{"compound": "WMo", "space_group": "P4/nmm", "method": "DFT-r2SCAN", "resistivity–mean free path product along the worst axis [×10⁻¹⁶ Ω m²]": 8.74}
{"compound": "TaCoAu", "space_group": "I4mm", "method": "DFT-r2SCAN", "resistivity–mean free path product along the worst axis [×10⁻¹⁶ Ω m²]": 89.5}